Calculated properties

According to r2SCAN+U shifted to the HSE06 gap, VNbO4 in P2/c has a RI at 589 nm (along b) of 2.34, a n(589 nm) at 20° from c of 2.40 and a refractive index for 589 nm light polarised at an angle of 22° to the a-axis of 2.50. According to r2SCAN+rVV10 shifted to the HSE06 gap, Au6RbCs3S5 in P31m has a refractive index at 589 nm (E ⊥ c) of 2.37 and an index of refraction along c at a wavelength of 589 nm of 2.16. According to r2SCAN+rVV10 shifted to the HSE06 gap, Ba4Ge3S9Cl2 in P63 has a refractive index at 589 nm (E ⊥ c) of 2.20 and an index of refraction along c at a wavelength of 589 nm of 2.22. At the r2SCAN+U shifted to the HSE06 gap level, CoRaO2Cl in Cmcm shows an index of refraction for a-polarized light (589 nm) of 1.91, a RI at 589 nm (along b) of 1.69 and an index of refraction along c at a wavelength of 589 nm of 1.99. According to r2SCAN shifted to the HSE06 gap, praseodymium oxytelluride in I4/mmm has a refractive index at 589 nm (E ⊥ c) of 2.74 and an index of refraction along c at a wavelength of 589 nm of 2.46. At the r2SCAN+rVV10 shifted to the HSE06 gap level, C28H12F4N4O2S2 in P-1 shows a n(589 nm) at 34° from c of 1.81, a refractive index for 589 nm light polarised at an angle of 38° to the a-axis of 1.57 and a principal refractive index at 589 nm (35° from b) of 2.15. According to r2SCAN shifted to the HSE06 gap, Ag2ZnC2O6 in C2/m has a n(589 nm) at 17° from c of 1.73, a RI at 589 nm (along b) of 1.92 and a refractive index for 589 nm light polarised at an angle of 13° to the a-axis of 1.93. At the r2SCAN+rVV10 shifted to the HSE06 gap level, HgSH in P21/c shows a RI at 589 nm (along b) of 2.44, a n(589 nm) at 53° from c of 2.45 and a refractive index for 589 nm light polarised at an angle of 27° to the a-axis of 3.31. At the r2SCAN+rVV10 shifted to the HSE06 gap level, C15H13N3O2 in P-1 shows a refractive index for 589 nm light polarised at an angle of 5° to the a-axis of 1.62, a n(589 nm) at 27° from c of 1.92 and a principal refractive index at 589 nm (12° from b) of 2.00. According to r2SCAN+U+rVV10 shifted to the HSE06 gap, FeZrBr6 in C2/c has a n(589 nm) at 16° from c of 2.17, a refractive index for 589 nm light polarised at an angle of 16° to the a-axis of 2.23 and a RI at 589 nm (along b) of 2.23. At the r2SCAN shifted to the HSE06 gap level, SnPtCa2O6 in P21/c shows a refractive index for 589 nm light polarised at an angle of 47° to the a-axis of 2.32, a n(589 nm) at 12° from c of 2.32 and a RI at 589 nm (along b) of 2.34. At the r2SCAN shifted to the HSE06 gap level, GaCsHP3O10 in C2 shows a n(589 nm) at 56° from c of 1.55, a RI at 589 nm (along b) of 1.56 and a refractive index for 589 nm light polarised at an angle of 34° to the a-axis of 1.58. At the r2SCAN+rVV10 shifted to the HSE06 gap level, C4H16Cl6N2Sn in Pnnm shows an index of refraction for a-polarized light (589 nm) of 1.67, a RI at 589 nm (along b) of 1.68 and an index of refraction along c at a wavelength of 589 nm of 1.68. According to r2SCAN+U shifted to the HSE06 gap, KFe3H4P3O12F2 in C2/c has a n(589 nm) at 28° from c of 1.60, a RI at 589 nm (along b) of 1.62 and a refractive index for 589 nm light polarised at an angle of 42° to the a-axis of 1.64. According to r2SCAN shifted to the HSE06 gap+SOC, Pb3RbBr7 in C2/m has an index of refraction along c at a wavelength of 589 nm of 2.36, an index of refraction for 589 nm light polarized perpendicular to the bc-plane of 2.39 and a RI at 589 nm (along b) of 2.60. According to r2SCAN shifted to the HSE06 gap, Sn2SrRa3O6 in P-3m1 has a refractive index at 589 nm (E ⊥ c) of 2.27 and an index of refraction along c at a wavelength of 589 nm of 2.12. According to r2SCAN+U shifted to the HSE06 gap, AgMn6P7O24 in P21/m has a RI at 589 nm (along b) of 1.70, a n(589 nm) at 34° from c of 1.71 and a refractive index for 589 nm light polarised at an angle of 16° to the a-axis of 1.71. At the r2SCAN shifted to the HSE06 gap level, AgYO2 in P63/mmc shows a refractive index at 589 nm (E ⊥ c) of 2.15 and an index of refraction along c at a wavelength of 589 nm of 2.06. At the r2SCAN shifted to the HSE06 gap level, LaErS3 in P21/m shows a refractive index at 589 nm approximately along c* of 2.74, a RI at 589 nm (along b) of 2.75 and a refractive index for 589 nm light polarised at an angle of 7° to the a-axis of 2.77. At the r2SCAN+U shifted to the HSE06 gap level, W3Bi17O33 in P1 shows a refractive index for 589 nm light polarised at an angle of 28° to the a-axis of 2.34, a principal refractive index at 589 nm (35° from b) of 2.65 and a principal refractive index at 589 nm (61° from b) of 2.68. According to r2SCAN shifted to the HSE06 gap, CoGeS in P21 has a n(589 nm) at 7° from c of 4.45, a refractive index (589 nm, nearly ⊥ bc plane) of 4.59 and a RI at 589 nm (along b) of 4.99. At the r2SCAN+rVV10 shifted to the HSE06 gap level, C9H11NO3S in P21/m shows a RI at 589 nm (along b) of 1.54, a refractive index for 589 nm light polarised at an angle of 15° to the a-axis of 1.88 and a n(589 nm) at 32° from c of 1.95. According to r2SCAN+rVV10 shifted to the HSE06 gap, SnCuH2F8 in P-1 has a refractive index for 589 nm light polarised at an angle of 45° to the a-axis of 1.40, a refractive index at 589 nm in another direction 45° from the a axis of 1.45 and a n(589 nm) at 46° from c of 1.49. At the r2SCAN+U+rVV10 shifted to the HSE06 gap level, MnAgTlCl4 in P21/m shows a RI at 589 nm (along b) of 1.93, a refractive index (589 nm, nearly ⊥ bc plane) of 1.95 and a n(589 nm) at 9° from c of 2.02.